First-principles data

1. SnIr6Sc5 in Immm: r²SCAN net spin magnetic moment including spin–orbit interaction 0.00 μB per formula unit
2. AuIrTa in Imm2: PBEsol bulk modulus B_0 258 GPa
3. B2AsN in P-4m2, +1.5% biaxial strain in the (001) plane, other dimensions held: MACE-MPA-0 (machine-learned potential) (remark: doubtful: it relaxed to a cell whose proportions differ from the given one's by over 8%) lowest zone-center optical phonon frequency (negative if imaginary) 315.7 cm-1
4. In4ZrMg2 in I4/mmm: r²SCAN calculated energy band gap 0.0 eV